Computed values

| Formula | Space group | Method | Remark | Result |
|---|---|---|---|---|
| AlPSe$_{4}$ | P$\bar{4}$2c | r2SCAN and r2SCAN+rVV10 | signs depend on the cell's orientation | Pockels coefficient r$_{41}$ -5.18 pm/V; Pockels coefficient r$_{63}$ -4.38 pm/V |
| half-Heusler HfRhSb | F-43m | r²SCAN | signs depend on the cell's orientation | Pockels coefficient r$_{41}$ 0.30 pm/V |
| Al$_{2}$CS | I$\bar{4}$2d | r²SCAN | signs depend on the cell's orientation | Pockels coefficient r$_{63}$ 0.74 pm/V; Pockels coefficient r$_{41}$ 0.73 pm/V |
| Ag$_{2}$AlGaS$_{4}$ | I$\bar{4}$ | r²SCAN | signs depend on the cell's orientation | Pockels coefficient r$_{41}$ -2.39 pm/V; Pockels coefficient r$_{63}$ -2.35 pm/V; Pockels coefficient r$_{51}$ 0.52 pm/V; Pockels coefficient r$_{13}$ 0.50 pm/V |
| O$_{2}$SeSr$_{2}$TeZn$_{2}$ | P3m1 | r²SCAN | signs depend on the cell's orientation | Pockels coefficient r$_{33}$ -2.74 pm/V; Pockels coefficient r$_{51}$ -0.99 pm/V; Pockels coefficient r$_{13}$ -0.65 pm/V; Pockels coefficient r$_{22}$ -0.04 pm/V |
| O$_{7}$Si$_{2}$SrZr | C2 | r²SCAN | signs depend on the cell's orientation | Pockels coefficient r$_{12}$ -0.71 pm/V; Pockels coefficient r$_{61}$ -0.06 pm/V |
| IrP$_{2}$Si$_{3}$ | P1 | r²SCAN | signs depend on the cell's orientation | Pockels coefficient r$_{52}$ 0.33 pm/V; Pockels coefficient r$_{62}$ -0.30 pm/V; Pockels coefficient r$_{41}$ 0.22 pm/V; Pockels coefficient r$_{63}$ 0.21 pm/V; Pockels coefficient r$_{22}$ -0.19 pm/V; Pockels coefficient r$_{21}$ -0.15 pm/V |
| N$_{2}$O$_{3}$Ti$_{3}$ | Cm | r²SCAN | signs depend on the cell's orientation | Pockels coefficient r$_{42}$ 1.65 pm/V; Pockels coefficient r$_{13}$ 1.15 pm/V; Pockels coefficient r$_{31}$ -1.12 pm/V; Pockels coefficient r$_{51}$ 0.78 pm/V |
| SrGa2O4 | P21 | r²SCAN | signs depend on the cell's orientation | Pockels coefficient r$_{41}$ 0.25 pm/V; Pockels coefficient r$_{63}$ -0.03 pm/V |
| Ag2In2TeS3 | C2 | r2SCAN and r2SCAN+rVV10 | signs depend on the cell's orientation | Pockels coefficient r$_{43}$ -3.94 pm/V; Pockels coefficient r$_{32}$ -3.81 pm/V; Pockels coefficient r$_{41}$ -2.87 pm/V; Pockels coefficient r$_{63}$ -2.73 pm/V; Pockels coefficient r$_{52}$ -2.63 pm/V; Pockels coefficient r$_{12}$ 1.41 pm/V |
| Cd$_{4}$Te$_{5}$Zn | R3m | r2SCAN and r2SCAN+rVV10 | signs depend on the cell's orientation | Pockels coefficient r$_{33}$ 6.45 pm/V; Pockels coefficient r$_{22}$ -4.19 pm/V; Pockels coefficient r$_{51}$ -2.89 pm/V; Pockels coefficient r$_{13}$ -2.77 pm/V |
| La2ZnTi2O8 | P-4m2 | r²SCAN | signs depend on the cell's orientation | Pockels coefficient r$_{13}$ -0.99 pm/V; Pockels coefficient r$_{51}$ -0.16 pm/V |
| BeCd$_{3}$Te$_{4}$ | P$\bar{4}$3m | r2SCAN and r2SCAN+rVV10 | signs depend on the cell's orientation | Pockels coefficient r$_{41}$ -3.91 pm/V |
| F$_{4}$GeMg | C2 | r2SCAN and r2SCAN+rVV10 | signs depend on the cell's orientation | Pockels coefficient r$_{32}$ -0.32 pm/V; Pockels coefficient r$_{63}$ -0.15 pm/V |
| Ag$_{2}$BaHfS$_{4}$ | I222 | r2SCAN and r2SCAN+rVV10 | signs depend on the cell's orientation | Pockels coefficient r$_{52}$ -4.92 pm/V; Pockels coefficient r$_{41}$ -3.74 pm/V; Pockels coefficient r$_{63}$ -3.58 pm/V |
| ZnInAlTe2Se2 | P1 | r2SCAN and r2SCAN+rVV10 | signs depend on the cell's orientation | Pockels coefficient r$_{63}$ 4.63 pm/V; Pockels coefficient r$_{52}$ 3.72 pm/V; Pockels coefficient r$_{41}$ 3.66 pm/V; Pockels coefficient r$_{11}$ 0.87 pm/V; Pockels coefficient r$_{53}$ 0.78 pm/V; Pockels coefficient r$_{42}$ -0.69 pm/V |
| Ag$_{2}$BaSSe$_{3}$Si | P1 | r2SCAN and r2SCAN+rVV10 | signs depend on the cell's orientation | Pockels coefficient r$_{43}$ 3.12 pm/V; Pockels coefficient r$_{11}$ -2.50 pm/V; Pockels coefficient r$_{22}$ -1.88 pm/V; Pockels coefficient r$_{32}$ 1.80 pm/V; Pockels coefficient r$_{53}$ 1.77 pm/V; Pockels coefficient r$_{21}$ 1.59 pm/V |
| Ga$_{2}$SeTe$_{2}$ | Cc | r2SCAN and r2SCAN+rVV10 | signs depend on the cell's orientation | Pockels coefficient r$_{33}$ 9.01 pm/V; Pockels coefficient r$_{13}$ -3.31 pm/V; Pockels coefficient r$_{11}$ 2.08 pm/V; Pockels coefficient r$_{51}$ -1.81 pm/V; Pockels coefficient r$_{23}$ -1.68 pm/V; Pockels coefficient r$_{42}$ -1.01 pm/V |
| P$_{2}$RhSi$_{3}$ | P1 | r²SCAN | signs depend on the cell's orientation | Pockels coefficient r$_{52}$ 0.15 pm/V; Pockels coefficient r$_{62}$ 0.11 pm/V; Pockels coefficient r$_{51}$ -0.09 pm/V; Pockels coefficient r$_{63}$ 0.08 pm/V; Pockels coefficient r$_{41}$ 0.03 pm/V; Pockels coefficient r$_{13}$ 0.03 pm/V |